* Li2MgIn2VO6 (space group C2/m), start: HSE06: G0W0@HSE06 HSE06+G0W0 band gap 2.22 eV, minimum spin-conserving direct band gap (HSE06+G0W0) 2.29 eV, CBM spin splitting ΔE_CBM (G₀W₀/HSE06) 0.00 eV, valence band edge spin splitting (HSE06+G0W0) 0.00 eV